DFT results

La2NiNpS5 in Cmc2_1, no. 36 was studied in r2SCAN, where its average Bader charge of La equals 1.89 e, its average Bader charge of Ni equals 0.40 e, its average Bader charge of Np equals 1.83 e and its average Bader charge of S equals -1.20 e. Within r2SCAN, the (110) surface of B2 YAu in Pm-3m (ending in YAu over YAu) is found to have an isotropic surface stress f (tensile positive) of 1.8 N/m.